MACE-MPA-0 (machine-learned potential) run on TiNb₂V intermetallic (F4̄3m, No. 216) (remark: without LO-TO splitting) finished: highest phonon wavenumber at q = 0 (without LO–TO splitting) = 199 cm^-1
r²SCAN shifted to the HSE06 gap + spin-orbit coupling run on Tl2PbI4 (C2/m) finished: calculated onset energy in excess of the band gap Eg = 0.29 eV, direct absorption onset at α = 10 μm⁻¹ = 2.56 eV, linear absorption coefficient (direct transitions, 589 nm) = 1.6 per μm, photovoltaic efficiency limit of a 0.5 μm film from direct optical transitions = 22.2 %
r²SCAN + spin-orbit coupling run on PdCr(NH₃)₄O₄ (I4₁/amd, No. 141) finished: VB spin splitting = 0.00 meV, linear spin-splitting coefficient for holes = 0.00 eV Å, conduction-band spin splitting = 0.00 meV, spin-splitting strength α in the conduction band = 0.00 eV Å
r2SCAN run on Pd₁₄CuAg intermetallic (Amm2, No. 38) finished: magnetization M = 0.3 μ_B/atom
r2SCAN run on LaCo6Sn6 (P6/mmm) finished: Co–Sn nearest-neighbor distance = 2.69 Å, shortest Sn–Sn bond length = 2.78 Å, La–Sn nearest-neighbor distance = 2.98 Å
r²SCAN+rVV10 with HSE06 band edges run on monolayer GeSe/Sb(0001) (remark: this method failed a lab check: a barrier's change between two contacts, against spectra) finished: n-type Schottky barrier = 0.995 eV, p-type Schottky barrier = 0.875 eV
r²SCAN+rVV10 run on SrBi₃ intermetallic (Pm3̄m, No. 221) finished: bare plasma frequency ωpl = 6.78 eV, root-mean-square Fermi velocity = 11.6 ×10⁵ m/s, interconnect figure of merit ρλ = 12.9 ×10⁻¹⁶ Ω m²
RPA@r²SCAN run on Au₂Si (gold silicide) (Fm3̄m, No. 225) finished: enthalpy of formation = 0.2 eV atom⁻¹
r2SCAN run on ScFeNiSi2 (I-4m2) finished: ⟨μ_spin(Fe)⟩ including induced moments = 1.45 Bohr magnetons
PBEsol run on GeSiO₄ (Cmmm, No. 65) finished: static εr = 12
PBEsol run on Sr₂TiO₃F₂ (P4/nmm, No. 129), (100) face, film 3.8 angstroms in thickness finished: surface ionization energy = 6.2 eV
HSE06 + spin-orbit coupling run on wolframite-type MgMoO4 (P2/c), holes finished: Seebeck coefficient (1e+18 cm⁻³ doping, 900 K) = 846 uV/K, Seebeck coefficient (1e+19 cm⁻³ doping, 900 K) = 648 uV/K, Seebeck coefficient (1e+20 cm⁻³ doping, 900 K) = 450 uV/K, Seebeck coefficient (1e+21 cm⁻³ doping, 900 K) = 252 uV/K
r2SCAN run on Na₆MnS₄ (sodium manganese sulfide) (P6₃mc, No. 186) finished: ⟨μ_spin(Mn)⟩ including induced moments = 5 Bohr magnetons
r2SCAN run on TaNi₃Pd₂ intermetallic (Cmmm, No. 65) finished: number of 5d electrons per tantalum atom in filled states = 3.9, occupied Ta 5d band centre relative to EF = -3.53 eV, number of 3d electrons per nickel atom in filled states = 8.8, occupied Ni 3d band centre relative to EF = -1.80 eV, number of 4d electrons per palladium atom in filled states = 9.2, occupied Pd 4d band centre relative to EF = -3.70 eV
r2SCAN run on Li₂SrBr₄ (lithium strontium bromide) (Imma, No. 74) finished: calculated density = 3.41 g cm⁻³, ΔE vs. competing phases = 46 meV atom⁻¹, E_coh = 3.45 eV atom⁻¹
r2SCAN run on Sc2RuZnC (P4/mmm) finished: mean atoms-in-molecules (AIM) charge on Sc = 1.61 e, mean atoms-in-molecules (AIM) charge on Ru = -0.58 e, mean atoms-in-molecules (AIM) charge on Zn = -0.98 e, mean atoms-in-molecules (AIM) charge on C = -1.66 e
r2SCAN run on Ca₃P₃N₇ (P2/c, No. 13) finished: static εr = 17
r²SCAN with HSE06 band edges run on La2SiO5 (P21/c), Zr on La's site, site 4e at 0.01 0.12 0.23 finished: number of unpaired electrons (q = +1) = 0.00, number of unpaired electrons (q = 0) = 1, number of unpaired electrons (q = -1) = 0.00, number of unpaired electrons (q = -2) = 1
r²SCAN + spin-orbit coupling run on DyCuSn intermetallic (P6₃/mmc, No. 194) (remark: The undoped crystal's own electrons and holes change the coefficient by 10 μV/K or more up to 10²¹ per cm³ at 300 K, up to 10²¹ at 600 K and up to 10²¹ at 900 K, and the second set's often at heavier doping and lower temperature too. Those values, of which some even have their sign reversed, hang on the overlap, and on giving electrons and holes the same relaxation time. r2SCAN can close a real gap. In the DFT code and without spin-orbit coupling, HSE06 gives these bands no gap) finished: relaxation-time-normalized electrical conductivity of the undoped crystal at room temperature = 200 ×10¹⁸ per Ω m s, relaxation-time-normalized electrical conductivity of the undoped crystal at 600 K = 200 ×10¹⁸ per Ω m s, relaxation-time-normalized electrical conductivity of the undoped crystal at 900 K = 200 ×10¹⁸ per Ω m s
r²SCAN+rVV10 run on CsLa2AgSe4 (R3m) finished: minimum swap energy ΔE_swap over pairs of unlike atoms = 0.41 eV
r2SCAN run on LaHfO₂N (I2₁2₁2₁, No. 24) finished: mean La Bader volume = 18.7 Å^3, mean Hf Bader volume = 10.0 Å^3, mean O Bader volume = 13.3 Å^3, mean N Bader volume = 14.3 Å^3
r2SCAN run on Cs₂RbIrO₆ (cesium rubidium iridium oxide) (Fm3̄m, No. 225) finished: lowest Γ-point phonon frequency excluding acoustic modes (imaginary reported as negative) = 50.85 cm^-1
r2SCAN run on SrNiSn2 (R-3m) finished: mean interband ε″ (800–2500 nm) = 15
r²SCAN shifted to the HSE06 gap run on Ba2EuV2O8 (R-3m) finished: calculated onset energy in excess of the band gap Eg = 0.00 eV, direct absorption onset at α = 10 μm⁻¹ = 2.07 eV, linear absorption coefficient (direct transitions, 589 nm) = 12 per μm, photovoltaic efficiency limit of a 0.5 μm film from direct optical transitions = 18.3 %
r2SCAN run on ZrNiPt₂ intermetallic (P4/mmm, No. 123) (remark: metallic, and in good metals electrons carry most of the heat) finished: K/G = 2.19, speed of longitudinal sound waves = 4.93 km s⁻¹, vt = 2.63 km s⁻¹, average sound speed v_avg = 2.94 km s⁻¹, Debye temperature = 353 K, lower limit of lattice thermal conductivity = 0.92 W/mK
r²SCAN+rVV10 run on RuAu3P3 (P-1) finished: mean atomic volume = 16 A^3/atom
r²SCAN with HSE06 band edges run on SrWON₂ (P1, No. 1), interstitial hydrogen atom (Hᵢ), defect formation energy minimized over growth conditions finished: energy of formation for net charge +1 with the electron chemical potential at the VBM = -0.15 eV, energy of formation for net charge 0 with the electron chemical potential at the VBM = 1.25 eV, energy of formation for net charge -1 with the electron chemical potential at the VBM = 3.00 eV
r2SCAN run on Ca₃GaAs₃ (calcium gallium arsenide) (Pnma, No. 62), at T = 300 K finished: κ-weighted median phonon group velocity for transport along the most conductive direction = 1.7 km s⁻¹, median phonon lifetime (heat-carrying modes, κ_max direction) = 5.5 ps
HSE06 run on CdGePSb (I2₁2₁2₁, No. 24) finished: calculated lowest direct bandgap = 0.546 eV, harmonic mean of the directional hole effective masses = 0.106 m₀
r²SCAN on a learned potential's paths run on CaAuSn intermetallic (F4̄3m, No. 216), calcium vacancy (V_Ca) diffusion, path: the easiest finished: diffusion energy barrier = 1.52 eV
HSE06 run on LaPdGaAl₂ intermetallic, (100)-oriented film, t_film ≈ 9 Å, surface ∥ parent {100}_tet, Si replacing the outermost Al finished: calculated VBM–CBM gap = 0.0 eV
r2SCAN run on Nd₄Pd₃Ga intermetallic (Pmm2, No. 25) finished: superconducting gap variation over the Fermi surface (r2SCAN) = 101 %, clean-limit coherence length (r2SCAN) = 345 nm, London magnetic penetration depth of the defect-free crystal from r2SCAN = 80 nm, λep⟨(ħω)²⟩ with the r²SCAN functional = 56 meV², ωln = 8.3 meV